First-principles data

Crystal, Symmetry, Method, Total magnetic moment [μB/formula unit]
HfPtGa, No. 216, r2SCAN, 0.71